Simulation summary

Compound & Space group & Functional & Result \\
\hline
CaPd2Si2 & I4/mmm & DFT (PBEsol) & N(E) within ~0.2 eV of E_F 0.514 states/eV per atom; shear modulus (VRH average) 42.92 GPa; VRH Young's modulus 114.6 GPa; elastic tensor component C11 165.6 GPa; elastic tensor component C12 67.24 GPa; elastic tensor component C13 99.75 GPa \\
InAl3Sb4 & P-43m & DFT (PBEsol) & bulk elastic modulus 51 GPa \\